titanium niobate (space group C2/c, monoclinic), no spin by r2SCAN+rVV10 → energy of formation -3.05 eV/atom
MgLaAg2 (space group R-3m) by TPSS → energy of formation -0.24 eV/atom